PBEsol + SOC run on La3Ta2N6 in I4/mmm finished: ħω_p,a = 3.3 eV, ħω_p,c = 0.53 eV